Computed values

## TmTaO4 (P2/c)
r2SCAN results
elastic stiffness constant C$_{11}$: 347 GPa
elastic stiffness constant C$_{12}$: 89.3 GPa
elastic stiffness constant C$_{13}$: 130 GPa
elastic stiffness constant C$_{22}$: 183 GPa
elastic stiffness constant C$_{23}$: 95.8 GPa
elastic stiffness constant C$_{33}$: 350 GPa

## BiWO4 (Cmcm)
r2SCAN results
theoretical density: 9.29 g/cm^3
energy above the lowest-energy combination of other phases: 47 meV/atom
E$_{coh}$ per atom: 5.51 eV atom⁻¹
DOS at E$_{F}$: 0.19 per eV per atom

## HfZrO$_{4}$ (hafnium zirconate) (Pc, monoclinic), defect pair of an yttrium-on-hafnium substitution and a titanium-on-hafnium substitution, ordered arrangement of the alloy atoms
HSE06 results
remark: shallow levels aren't counted
lower limit of the stable charge-state range: -3 e

## Gd$_{4}$NiHf$_{2}$O$_{12}$ (P1, triclinic)
r2SCAN results
volume per atom: 12.7 Å³/atom

## Ni$_{2}$PdAl$_{3}$ (P4/mmm, tetragonal)
r2SCAN results
L*: 63
CIELAB a* (+ red, − green): 7
CIELAB yellow-blue coordinate b*: -12
CIELAB chroma C*: 14

## Na$_{2}$FeOsO$_{6}$ (C2/m, monoclinic)
HSE06 results
max. abs. magnetic moment per Fe atom (within atomic spheres): 3.98 Bohr magnetons
max. abs. magnetic moment per Os atom (within atomic spheres): 0.41 Bohr magnetons

## Pmc2$_{1}$ ScAlN$_{2}$ (010) [wurtzite (10-10)] contacted by Pm$\bar{3}$m AuZn (100)
r2SCAN+rVV10 with HSE06 band edges results
remark: this method failed a lab check: a barrier's change between two metals on one substrate
n-type Schottky barrier: 1.75 eV
p-type Schottky barrier: 2.46 eV

## LaY4Al2 (R-3m)
r2SCAN results
magnitude of C$_{Q}$(Al): 0.264 MHz
maximum aluminum nuclear quadrupole resonance (NQR) frequency: 0.079 MHz

## InTe$_{2}$ (P$\bar{3}$m1, trigonal), +0.5% isotropic strain within the (10$\bar{1}$0) plane
r2SCAN results
length of lattice vector c: 5.651 Å
theoretical density: 6.644 g/cm^3
average nearest-neighbor distance ⟨d$_{NN}$⟩: 2.995 Å
shortest Te–neighbor distance in the first coordination shell: 2.995 Å
maximum first-shell bond length around tellurium: 3.449 Å
ε$_{⊥}$ (normal to the (10$\bar{1}$0) plane): -0.453 %

## CaMg$_{8}$Ir$_{4}$ (I4/mmm, tetragonal)
r2SCAN results
computed band gap with SOC: 0.00 eV

## HgNb$_{15}$N$_{16}$ (Fmm2, orthorhombic)
r2SCAN results
net spin moment: 0.00 μ_B/atom

## Ca$_{2}$Mg$_{2}$Zn (R$\bar{3}$m, rhombohedral)
r2SCAN results
average QTAIM atomic volume of Ca: 17.5 Å3
average QTAIM atomic volume of Mg: 28.8 Å3
average QTAIM atomic volume of Zn: 42.0 Å3

## Ba3Mg2Cu2Sb4 (P-3m1)
HSE06 + spin-orbit coupling results
σ/τ (undoped, 300 K): 4.8e-05 ×10¹⁸ per Ω m s
σ/τ (undoped, 600 K): 0.031 ×10¹⁸ per Ω m s
σ/τ (undoped, 900 K): 0.32 ×10¹⁸ per Ω m s

## BaZnO$_{2}$ (barium zinc oxide) (R$\bar{3}$m, rhombohedral)
r2SCAN results
mean phonon thermal conductivity κ$_{ph}$ at a temperature of 300 K: 7.747 W m-1 K-1
κ$_{ph}$(300 K) perpendicular to the c axis: 6.744 W m-1 K-1
c-axis κ$_{lat}$ at 300 K: 9.753 W m-1 K-1
average lattice thermal conductivity of the isotopically pure crystal at 300 K: 7.811 W m-1 K-1

## chalcopyrite copper gallium ditelluride (I$\bar{4}$2d, tetragonal)
r2SCAN results
volume per atom: 27.3 Å³/atom

## Ca3Pt3Al (Cmcm)
r2SCAN results
formation energy per atom: -1.03 eV atom⁻¹

## CCl$_{3}$F$_{3}$Si (C2/m, monoclinic), P = 6 GPa
HSE06+D3 results
remark: without LO-TO splitting
ω$_{max}$(Γ): 1254 1/cm

## W$_{3}$Se$_{5}$Te (Cm, monoclinic)
GFN1-xTB (tight binding) results
remark: doubtful: it relaxed to a cell whose proportions differ from the given one's by over 8%
average electron effective mass: 0.53 m₀

## Mg5Pd2 (P63/mmc), (10-10) surface, ending in Mg over 2 Pd
r2SCAN results
WF: 3.85 eV

## TiCu$_{3}$Zn (Cmcm, orthorhombic)
r2SCAN results
theoretical density: 7.91 g/cm^3
energy above the lowest-energy combination of other phases: 22 meV/atom
E$_{coh}$ per atom: 3.69 eV atom⁻¹
DOS at E$_{F}$: 0.29 per eV per atom

## KV2TeO8 (C2/m)
r2SCAN results
fraction of daylight transmitted by a 10-nm-thick film: 94 %
hyperbolic spectral bandwidth Δ(ħω): 0.69 eV
⟨ε$_{2}$^inter⟩ (800–2500 nm): 1.1

## barium tungsten oxide-II, (001) surface plane, O termination above 2 O, from the bulk band edges
r2SCAN results
surface ionization energy: 5.96 eV

## Sc$_{3}$YAlN$_{5}$ (I4mm, tetragonal)
HSE06 results
wavenumber of the lowest-lying optical phonon at the Brillouin zone centre (negative if imaginary): -204.0 1/cm

## WAl (P4/nmm, tetragonal)
the Boltzmann equation for a metal (r2SCAN, scaled by Ziman's formula, with PBEsol's spin-orbit correction) results
Ziman resistivity ρ$_{e}$-ph at T = 77 K (r²SCAN plus SOC correction, if any): 2.21 μΩ-cm

## TiPd$_{2}$Zn$_{3}$ (P4mm, tetragonal)
r2SCAN results
wavenumber of the lowest-lying optical phonon at the Brillouin zone centre (negative if imaginary): 89.37 1/cm

## Cs$_{3}$Ag$_{2}$NpBr$_{9}$ (P$\bar{3}$m1, trigonal)
r2SCAN+U results
E above hull: 25 meV/atom
theoretical density: 4.81 g/cm^3

## Ag$_{2}$MgF$_{4}$ (I4/mmm, tetragonal)
r2SCAN results
ratio of bulk modulus to shear modulus: 6.19
compressional wave velocity: 4.15 km/s
transverse sound velocity: 1.51 km/s
mean sound velocity v$_{m}$: 1.72 km/s
Debye temperature (Θ$_{D}$): 217 K
minimum lattice thermal conductivity: 0.72 W m-1 K-1

## PtSiGe (P4$_{2}$/mmc, tetragonal)
MACE-MPA-0 (machine-learned potential) results
ΔE vs. P4/nmm order: 64.52 meV/atom

## SrRh2O4 (Pmmn)
r2SCAN shifted to the HSE06 gap results
RI (long-wavelength limit): 2.29
high-frequency dielectric constant ε$_{∞}$: 5.24
RI at 589 nm: 2.39
static electronic birefringence: 0.231
birefringence at 589 nm: 0.280
Abbe number V$_{d}$: 15

## GeSi$_{15}$ (P$\bar{1}$, triclinic)
r2SCAN results
volume per atom: 20.3 Å³/atom

## CaP (calcium monophosphide) (P$\bar{6}$2m, hexagonal)
r2SCAN results
average Ca vibrational frequency ω$_{av}$: 185 1/cm
average P vibrational frequency ω$_{av}$: 237 1/cm

## La$_{3}$Si$_{6}$N$_{11}$ (P4bm, tetragonal), site: La1
r2SCAN+U ΔSCF, scaled to measurement results
estimated E$_{abs}$ (Ce³⁺, lowest 4f→5d): 2.75 eV